We ran PET-OMat-S (machine-learned potential) on Mg2Hf2Sc in I4/mmm, #139 and found that its lowest ω_opt(Γ) (< 0 if imaginary) is 65.57 cm-1.
We ran r2SCAN on La3Pd5Al6 in Pmmn and found that its La 5d PDOS at E_F (states/eV/La atom) is 0.65, its La 4f PDOS at E_F (states/eV/La atom) is 0.077, its Pd 4d PDOS at E_F (states/eV/Pd atom) is 0.18 and its Al 3p PDOS at E_F (states/eV/Al atom) is 0.46.
We ran r2SCAN+U on Bi17W3O33 in P1, #1 (remark: the magnetic order is undecided) and found that its highest magnetic moment on any atom is 0.35 μB, its spontaneous magnetization is 0.01 T and its energy of the lowest non-ferromagnetic order relative to the ferromagnetic state is 0.0 meV per magnetic atom.
We ran MACE-MPA-0 (machine-learned potential) on VWMoMn in P42/mmc, #131 (uniaxial strain ∥ [001]: +1%) and found that its strain energy E_s is 1.503 meV atom⁻¹ and its σ (uniaxial, tension positive) is 3.352 GPa.
When Gd3Ru4Si12 in Cmce, #64 is calculated with r2SCAN, the density of states at the Fermi energy is 0.19 per eV per atom.
We ran r2SCAN+rVV10 on the (100) face of Ba2SrSb2 in P21/c, #14 (terminated by Ba over Sb) and found that its calculated surface band gap is 1.48 eV.
We ran r2SCAN+rVV10 on C12H6N2O2S2 in P21/c, #14 and found that its shortest H–N bond length is 1.03 Å, its shortest C–H bond length is 1.08 Å, its shortest C–O bond length is 1.23 Å, its nearest-neighbour spacing d(C–C) is 1.37 Å, its shortest C–N bond length is 1.37 Å and its shortest C–S bond length is 1.71 Å.
We ran HSE06 on KLi3Np2S6 in C2/m, #12 and found that its calculated minimum vertical gap between the valence and conduction bands is 2.22 eV.
We ran r2SCAN on Sr2MnS3 in Pnma, #62 (absolute temperature 600 K) and found that its κ_L along a in a single 100 nm grain is 0.94 W m⁻¹ K⁻¹, its phonon thermal conductivity in the b direction inside one 100 nm grain is 1.3 W m⁻¹ K⁻¹ and its lattice contribution to the thermal conductivity along c within one grain of size 100 nm is 0.70 W m⁻¹ K⁻¹.
When AcBeBrF4 in C2/m, #12 is calculated with r2SCAN+SOC, the spin-orbit-induced spin splitting in the valence band is 0.00 meV, the α (VB spin splitting) is 0.00 eV Å, the conduction band spin-splitting energy is 0.00 meV and the spin-splitting coefficient α_CB is 0.00 eV Å.
When WFe3Ni12 in P4/mmm, #123 is calculated with r2SCAN, the E_f is -0.08 eV per atom.
When MoPt5Zn4 in P4/mmm, #123 is calculated with r2SCAN, the C11 is 384 GPa, the C12 is 92.9 GPa, the C13 is 172 GPa, the C33 is 268 GPa, the C44 is 90.8 GPa and the C66 is 65.5 GPa.
When Zr2VSe4 in C2/m, #12 is calculated with r2SCAN, the elastic shear modulus is 45.7 GPa, the Young's modulus is 113 GPa, the transverse contraction ratio is 0.23, the ρ is 6.00 g/cm^3, the bulk modulus (K) is 70.5 GPa and the Ranganathan–Ostoja-Starzewski anisotropy index is 0.52.
We ran r2SCAN+SOC on conduction electrons in Cu2HgGeTe2Se2 in C2, #5 (remark: The undoped crystal's own electrons and holes change the coefficient by 10 μV/K or more up to 10¹⁹ per cm³ at 300 K, up to 10¹⁹ at 600 K and up to 10²⁰ at 900 K, and the second set's often at heavier doping and lower temperature too. Those values hang on the overlap, and on giving electrons and holes the same relaxation time. r2SCAN can close a real gap. HSE06 gives these bands a gap of 0.34 eV) and found that its S (600 K, doping 1e+18 cm⁻³) is -69 μV/K, its S (600 K, doping 1e+19 cm⁻³) is -89 μV/K and its S (600 K, doping 1e+20 cm⁻³) is -95 μV/K.
We ran HSE06+SOC on In0.125Al0.875As0.9375P0.0625/GaAs on GaAs(001) and found that its conduction band offset (GaAs relative to In0.125Al0.875As0.9375P0.0625) is -0.109 eV, its valence band offset (In0.125Al0.875As0.9375P0.0625 relative to GaAs) is -0.468 eV, its calculated band gap E_g of In0.125Al0.875As0.9375P0.0625 is 1.881 eV and its calculated band gap E_g of GaAs is 1.304 eV.
We ran PBEsol on Sr2MgAg4Ga3 in P-4m2, #115 and found that its V/N is 21.8 Å3/atom.
We ran r2SCAN+SOC on NaNbO2 in P63/mmc, #194 and found that its undoped Seebeck coefficient at 900 K is 394 μV/K.
We ran HSE06 on Sb in place of Ge or Si at the interface of NiSi0.5Ge0.5(010) on Si0.5Ge0.5(001) (1.62×10¹⁴ per cm²) (remark: an idealized interface; the same calculation in r2SCAN failed its lab check) and found that its relative energy (Ge site in bulk-like Si0.5Ge0.5 vs. main interface site) is 0.94 eV, its energy relative to the main interface site (Ge site, third atomic layer of Si0.5Ge0.5) is 0.28 eV, its energy change on moving the impurity from the main interface site to the Si site in the second atomic layer of Si0.5Ge0.5 is 0.11 eV, its ΔE vs. main interface site (Ge site, Si0.5Ge0.5 atomic layer 1) is 0.00 eV and its relative energy (Ge site in bulk-like NiSi0.5Ge0.5 vs. main interface site) is 0.50 eV.
When Cd2Zn2PSe2Br in P-3m1 is calculated with HSE06, the calculated minimum vertical gap between the valence and conduction bands is 1.34 eV and the calculated energy gap including spin-orbit interaction is 1.30 eV.
When Rb2Ra2S2O in Cm is calculated with PBEsol, the calculated VBM–CBM gap is 1.25 eV.
We ran PET-MAD-S 1.6 (machine-learned potential) on Zr7AlN2 in Fm-3m and found that its lowest ω_opt(Γ) (< 0 if imaginary) is 60.52 cm-1.
We ran r2SCAN+U on YMnGaO5 in Pbam and found that its single-axis rms displacement u_rms (Y, 298 K) is 0.060 Å, its single-axis rms displacement u_rms (Mn, 298 K) is 0.053 Å, its single-axis rms displacement u_rms (Ga, 298 K) is 0.058 Å and its single-axis rms displacement u_rms (O, 298 K) is 0.070 Å.
We ran r2SCAN on Ba2MgB2O6 in R-3m and found that its calculated min. direct gap is 5.614 eV.
When Im-3m Li(110) on Pnma Ni2Ge(101) is calculated with r2SCAN+rVV10, the ideal work of separation is 2.25 J/m^2, the shortest distance across the interface is 2.48 Å and the contact potential difference is -1.59 eV.